First-principles data

According to DFT-PBE, cubic B$_{4}$P$_{3}$N (P-43m) has a unit cell volume (8 atoms) of 81.71 Å³.